First-principles data

When CrO4Os [No. 109] is calculated with r²SCAN+U, the density is 8.14 g/cm³ and the states at Fermi level is 0.22 per eV per atom.

We ran r²SCAN+rVV10 on F12MgSb2Ti [No. 143] and found that its density is 3.99 g/cm³, its energy above competing phases is 47 meV/atom and its cohesive energy is 4.54 eV/atom.

We ran r²SCAN+rVV10 on Ag3AuTe2 [No. 214] and found that its density is 9.25 g/cm³, its energy above competing phases is 2 meV/atom and its cohesive energy is 3.13 eV/atom. As measured, it has a density of 9.214 g/cm³ (petzite, X-ray).

We ran PBEsol on Cd7S2Se2Te3 [No. 160] and found that its density is 5.581 g/cm³, its mean distance to the nearest neighbour is 2.632 Å, its lattice constant a is 4.371 Å, its lattice constant c is 75.09 Å and its mean distance from the Cd site to its 4 nearest neighbours is 2.683 Å.

When GaNbO6W [No. 102] is calculated with r2SCAN, the density is 7.50 g/cm³, the energy above competing phases is 36 meV/atom and the cohesive energy is 6.18 eV/atom.

We ran r²SCAN+rVV10 on amorphous Hf53Ta47 oxide (remark: a learned potential made the glass) and found that its density is 8.671 g/cm³, its Young's modulus is 123.554 GPa, its mean coordination of the cations is 6.150, its mean bond length is 2.054 Å and its formation energy is -3.380 eV/atom.

When ThRu2B2 [Fddd] is calculated with r2SCAN, the density is 10.18 g/cm³, the energy above competing phases is -53 meV/atom, the cohesive energy is 6.81 eV/atom and the states at Fermi level is 0.28 per eV per atom.

We ran PBEsol on Cr2ILiO6 [No. 146] and found that its density is 5.233 g/cm³, its mean distance to the nearest neighbour is 1.983 Å, its lattice constant a is 5.263 Å, its lattice constant c is 13.25 Å and its mean distance from Cr to its 6 nearest neighbours is 1.976 Å.

When Ba2PtAu3Ga4 [P-4m2] is calculated with r2SCAN, the density is 9.95 g/cm³.

We ran r2SCAN on zinc cyanamide (ZnCN2) [No. 119] and found that its density is 3.369 g/cm³, its mean distance to the nearest neighbour is 1.417 Å, its lattice constant a is 3.351 Å, its lattice constant c is 9.253 Å and its mean distance from the Zn site to its 4 nearest neighbours is 1.999 Å.

When CoGa3Sr2 [No. 194] is calculated with r2SCAN, the density is 5.64 g/cm³.

We ran r²SCAN+rVV10 on HfRu2Te6 [No. 58] and found that its density is 8.25 g/cm³, its energy above competing phases is 242 meV/atom, its cohesive energy is 4.26 eV/atom and its states at Fermi level is 0.51 per eV per atom.

When Ga2O3Zr [No. 14] is calculated with r2SCAN, the density is 5.72 g/cm³, the energy above competing phases is 49 meV/atom, the cohesive energy is 5.73 eV/atom and the states at Fermi level is 0.05 per eV per atom.

We ran r²SCAN+rVV10 on amorphous 68.8HfO2-25Nb2O5-6.2ZrO2 (mol%) (remark: a learned potential made the glass) and found that its density is 7.262 g/cm³, its Young's modulus is 121.531 GPa, its mean coordination of the cations is 6.269, its mean bond length is 2.068 Å and its formation energy is -3.349 eV/atom.

We ran a learned potential on amorphous Si0.66Mg0.34O1.468N0.128 and found that its density is 2.527 g/cm³, its number density is 75.854 atoms/nm³ and its mean coordination of the cations is 4.234.

When Ba4Bi3CuO12 [Im-3m] is calculated with r2SCAN, the density is 7.79 g/cm³.

When Cu4Ge4Li7Mg [No. 215] is calculated with r²SCAN+rVV10, the density is 4.89 g/cm³, the energy above competing phases is 7 meV/atom, the cohesive energy is 3.18 eV/atom and the states at Fermi level is 0.24 per eV per atom.

When ordered K0.5Na0.5In0.25Al0.75BiSb3 [No. 6] is calculated with r²SCAN+rVV10, the density is 5.54 g/cm³, the energy above competing phases is 14 meV/atom and the cohesive energy is 2.82 eV/atom.

We ran r2SCAN on Ba6N3H2Br [P-3m1] and found that its density is 5.09 g/cm³, its energy above competing phases is 11 meV/atom and its cohesive energy is 3.64 eV/atom.

We ran r2SCAN on Ca9In3O2 [No. 12] and found that its density is 3.39 g/cm³, its energy above competing phases is 22 meV/atom, its cohesive energy is 3.48 eV/atom and its states at Fermi level is 0.32 per eV per atom.

When amorphous Si72Sr28 oxide is calculated with a learned potential, the density is 2.903 g/cm³, the number density is 65.812 atoms/nm³ and the mean coordination of the cations is 4.747.

When Co2GaMnN [No. 123] is calculated with r2SCAN, the density is 7.82 g/cm³.

When CCs2FKO3 [No. 5] is calculated with r2SCAN, the density is 3.91 g/cm³, the energy above competing phases is 24 meV/atom and the cohesive energy is 4.52 eV/atom.

We ran r²SCAN+U on F6NiTi [No. 148] and found that its density is 3.63 g/cm³ and its energy above competing phases is -45 meV/atom.